| Compound | Symmetry | System | Theory | Result |
|---|---|---|---|---|
| (102) tetragonal ordered Mg0.25Hg0.5Cd0.25Te surface | I-42m | MgHg2CdTe4 termination above MgHg2CdTe4, from the bulk band edges | r2SCAN+rVV10 | E_vac − E_CBM 4.7 eV |
| MnFe3Sn2F12 | C2 | - | DFT (PBEsol) | volume per atom 14 Å^3/atom |
| cubic Rh2ZnAl | Fm-3m | uniaxial strain ∥ [001]: +2% | r2SCAN meta-GGA | electronic density of states near the Fermi level (within about 0.2 eV) 0.268 states/eV per atom; mean carrier speed at the Fermi energy 8.058 10⁵ m/s; ΔE vs. the undeformed cell 3.656 meV atom⁻¹; uniaxial stress (+ tensile, − compressive) 4.370 GPa |
| monoclinic Gd3Y13O24 | C2 | - | r2SCAN and HSE06 | elastic stiffness C11 238 GPa; elastic stiffness C12 111 GPa; elastic stiffness C13 92.5 GPa; elastic stiffness C22 219 GPa; elastic stiffness C23 112 GPa; elastic stiffness C33 239 GPa |